DFT results

K2MgPdF6 [P4/mmm] by r2SCAN meta-GGA -> maximum magnetic moment on an individual atom 1.20 μB, μ_0M_s 0.00 T, energy gain of the FM state over the most stable alternative spin configuration -364 meV per magnetic atom